DFT results

CaHf$_{15}$O$_{31}$ [No. 1] | r²SCAN | formation energy from the elements: -3.7 eV atom⁻¹
Ca$_{3}$Zn$_{9}$Al$_{2}$ [No. 71], (100) facet, Ca$_{3}$Zn$_{9}$Al$_{2}$-terminated, with Ca$_{3}$Zn$_{9}$Al$_{2}$ beneath | r²SCAN | surface energy σ: 1.0 J m⁻²